Simulation summary

r²SCAN+rVV10 with HSE06 band edges run on tungsten(VI) oxytetrafluoride (space group I4), missing F atom finished: ZPL (h⁺ capture at q = 0) = 4.55 eV, reorganisation energy λ for hole capture by a centre of charge 0 = 1.25 eV, ⟨ħω⟩ (h⁺ capture, initial q = 0) = 68 meV, HR factor S, lower limit (h⁺ capture, charge state 0) = 18.3, crossing-point barrier for nonradiative multiphonon hole capture by the center in charge state 0 = 2.18 eV, emission maximum assuming radiative hole capture by a center of charge 0 = 3.30 eV
LDA (VWN) run on 1T-manganese(IV) oxide finished: net spin moment = 1.00 Bohr magnetons per atom